{"formula": "CdZnI3Br", "sg": "P1", "xc": "rVV10", "volume of the unit cell [Å³]": 227.1, "number of formula units Z": 1, "volume per atom [Å³]": 37.85}
{"formula": "tetragonal Pd2VAl", "sg": "P4/mmm", "xc": "PBEsol", "volume of the unit cell [Å³]": 55.38, "number of formula units Z": 1, "volume per atom [Å³]": 13.85}
{"formula": "Y6ScGaN8", "sg": "P2/m", "xc": "PBEsol", "volume of the unit cell (16 atoms) [Å³]": 213.5}
{"formula": "monoclinic Al4Zn4EuBe4", "sg": "C2/m", "xc": "PBE+U", "volume of the unit cell (Z = 2) [Å³]": 402.0, "volume per atom [Å³]": 15.46}
{"formula": "orthorhombic RbCN", "sg": "Pmmn", "xc": "revPBE0", "volume of the unit cell (6 atoms) [Å³]": 170.9, "volume per atom [Å³]": 28.49}
{"formula": "wolframite nickel tungstate", "xc": "r²SCAN+D4", "volume of the unit cell (12 atoms) [Å³]": 126.2}
{"formula": "L12 AlCu3", "sg": "Pm-3m", "xc": "PBEsol", "volume of the unit cell (Z = 1) [Å³]": 48.43, "volume per atom [Å³]": 12.11}
{"formula": "Lu7InW8O32", "sg": "C2", "xc": "r²SCAN+U", "volume of the unit cell [Å³]": 1130, "number of atoms in the cell": 96}
{"formula": "A15 Nb3Sn", "sg": "Pm-3n", "xc": "PBEsol", "volume of the unit cell [Å³]": 145.4, "number of formula units Z": 2, "volume per atom [Å³]": 18.18}
{"formula": "Pd3Ni3GeSi2", "sg": "P-6", "xc": "PBEsol", "volume of the unit cell (9 atoms) [Å³]": 113.4}
{"formula": "monoclinic CeNaK2Cl6", "sg": "P2_1/c", "xc": "r²SCAN+U", "volume of the unit cell (Z = 2) [Å³]": 593.4}
{"formula": "Ti2AlC MAX phase", "sg": "P63/mmc", "xc": "PBEsol", "volume of the unit cell (Z = 2) [Å³]": 108.9}
{"formula": "monoclinic MoNbO4", "sg": "Cm", "xc": "PBE+D3(BJ)", "volume of the unit cell (12 atoms) [Å³]": 141.5}
{"formula": "tetragonal Ni2CoSi6", "sg": "I4/mmm", "xc": "r²SCAN+rVV10", "volume of the unit cell (18 atoms) [Å³]": 227.6}
{"formula": "tetragonal zirconium trialuminide", "xc": "PBEsol", "volume of the unit cell [Å³]": 273.1, "number of atoms in the cell": 16, "volume per atom [Å³]": 17.07}
{"formula": "trigonal MgLiNaTe2", "sg": "P3m1", "xc": "PET-MAD-S 1.6 (machine-learned potential)", "volume of the unit cell (5 atoms) [Å³]": 139.9, "volume per atom [Å³]": 27.98}
{"formula": "cubic Sc3As5O12", "sg": "I-43m", "xc": "r2SCAN", "volume of the unit cell (80 atoms) [Å³]": 1039}
{"formula": "hexagonal In3La5Sr", "sg": "P-62m", "xc": "r2SCAN", "volume of the unit cell [Å³]": 606.6, "number of formula units Z": 2}
{"formula": "Ru2GeAl", "sg": "P4/mmm", "xc": "LDA", "volume of the unit cell [Å³]": 52.33, "number of formula units Z": 1}
{"formula": "trigonal HfSSe", "sg": "P-3m1", "xc": "PET-OMat-S+D3(BJ) (machine-learned potential)", "volume of the unit cell [Å³]": 137.3, "number of atoms in the cell": 6}
{"formula": "trigonal titanium disulfide (TiS2)", "sg": "P-3m1", "xc": "PBE+D3(BJ)", "volume of the unit cell (Z = 1) [Å³]": 53.77}
{"formula": "tetragonal Ag2LiPt5", "sg": "I4/mmm", "xc": "PET-MAD-S 1.6 (machine-learned potential)", "volume of the unit cell (Z = 2) [Å³]": 244.9, "volume per atom [Å³]": 15.30}
{"formula": "hexagonal Hf3SiN2", "sg": "P6_3/mmc", "xc": "PBEsol", "volume of the unit cell (Z = 2) [Å³]": 161.2, "volume per atom [Å³]": 13.43}
{"formula": "triclinic BiBaF6", "sg": "P-1", "xc": "r²SCAN+rVV10", "volume of the unit cell [Å³]": 466.2, "number of formula units Z": 4, "volume per atom [Å³]": 14.57}
{"formula": "tetragonal AuPd3", "sg": "I4/mmm", "xc": "PBEsol", "volume of the unit cell [Å³]": 242.1, "number of atoms in the cell": 16}
{"formula": "trigonal MoHfCN", "sg": "P3m1", "xc": "PET-OMat-S (machine-learned potential)", "volume of the unit cell (4 atoms) [Å³]": 44.85, "volume per atom [Å³]": 11.21}
{"formula": "YInGaN3", "sg": "I4mm", "xc": "PET-OMat-S (machine-learned potential)", "volume of the unit cell [Å³]": 154.0, "number of atoms in the cell": 12}
{"formula": "ScO", "sg": "P63/mmc", "xc": "PET-OMat-S (machine-learned potential)", "volume of the unit cell [Å³]": 45.24, "number of formula units Z": 2, "volume per atom [Å³]": 11.31}
{"formula": "LaGa2", "sg": "P6/mmm", "xc": "PET-OMat-S (machine-learned potential)", "volume of the unit cell (Z = 1) [Å³]": 72.44}
{"formula": "monoclinic GaZrHf4", "sg": "C2/m", "xc": "r2SCAN", "volume of the unit cell (12 atoms) [Å³]": 251.3}
{"formula": "cubic Co2Sc", "sg": "Fd-3m", "xc": "PBE", "volume of the unit cell (24 atoms) [Å³]": 328.1, "volume per atom [Å³]": 13.67}
{"formula": "Co3Fe", "sg": "Pm-3m", "xc": "LDA", "volume of the unit cell (4 atoms) [Å³]": 40.58}